First-principles data

orthorhombic intermetallic VPdAu (space group Pmmn) (superlattice, 2/2 stacking) was studied in DFT-LDA, where its D(E) averaged from about 0.4 eV below to about 0.4 eV above EF equals 0.856 states/eV per atom.
Within mBEEF, Ir incorporated on the Co sublattice in cubic intermetallic HfFeCoGa (space group F-43m) (1 out of 8) is found to have a D(E) averaged from about 0.4 eV below to about 0.4 eV above EF of 0.202 states/eV per atom.